Simulation summary

Formula; Symmetry; Case; Method; Remark; Result
NiPd3Sb4; P2/m; -; OFR2; -; volume 19 Å³ per atom
VP₂O₇; P2₁; -; r²SCAN+U and HSE06; signs depend on the cell's orientation; "piezoelectric strain coefficient (d34) -5.1 pC/N; piezoelectric strain coefficient (d36) -2.3 pC/N"
Nb₃Ta₂N₅; Cm; -; AM05; doubtful: it includes the strain energy of another functional's geometry; energy of formation -1.3 eV per atom
Mg₅Pt₂AgIn₂; P4/mbm; -; r²SCAN; -; energy of formation -0.4 eV per atom
BaPd(NO₂)₄·H₂O; P2₁/c; -; r²SCAN; -; "mean Bader charge (Ba) 1.72 e; mean Bader charge (Pd) 0.85 e; mean Bader charge (N) 0.49 e; mean Bader charge (H) 0.62 e; mean Bader charge (O) -0.64 e"
PbGeF₆; R3̄; -; r²SCAN; -; mean electron mass 0.77 electron masses
C7H7IO2; P21; -; r²SCAN+rVV10 shifted to the HSE06 gap; -; "onset of direct absorption at 1 per μm 3.42 eV; computed onset above band gap 0.03 eV; onset of direct absorption at 10 per μm 3.53 eV; direct absorption at 589 nm 0.00 per μm; efficiency of an ideal solar cell 0.5 μm thick by direct absorption 1.6 %"
Sr₈Ga₂Al; C2/m; -; r²SCAN; -; net moment 0.1 μB per atom
ScGaAl2N4; P-42m; -; WC; -; mean electron mass 0.30 electron masses
Y₆CAs₂S₃; C2/m; -; SG4; -; energy of formation -1.7 eV per atom
Im-3m Fe(111) on P-3m1 ZrTe2(0001); -; -; r²SCAN+rVV10; -; "work of separation 2.12 J/m²; shortest distance across 2.54 Å; contact potential -1.18 eV"
cubic Cu(111) deposited on cubic PbF₂(111); -; -; r²SCAN+rVV10; this method failed a lab check: work of separation; work of separation 0.632 J/m²
La₃RuSn; Pm; 119Sn Mössbauer spectroscopy; r²SCAN; -; mean isomer shift against CaSnO3 or SnO2 1.88 mm/s
cubic Ta(100) deposited on tetragonal Cu₂ZnGeS₄(001); -; -; r²SCAN+rVV10; -; "shortest distance across 2.41 Å; interface dipole -0.97 eV"
Hf₂FeCu₃Al₂; P3m1; -; r²SCAN + spin-orbit coupling; -; "magnetic anisotropy constant 0.33 MJ/m³; magnetic anisotropy energy 0.25 meV per magnetic atom"
Na₂SrPbCl₆; R3; -; r²SCAN; -; "lattice constant a 7.203 Å; lattice constant c 19.08 Å; density 3.216 g/cm³; mean distance to the nearest neighbour 2.787 Å; shortest distance from Sr to its first shell of neighbours 2.889 Å; longest distance from Sr to its first shell of neighbours 2.927 Å"